DFT results

Ba2GdInTe5 in Cmc21 by LDA -> cell volume 1219 Å³, number of formula units Z 4
NaCl-type BaO by PET-OMAD-S (machine-learned potential) -> cell volume V 167.3 Å³, number of formula units Z 4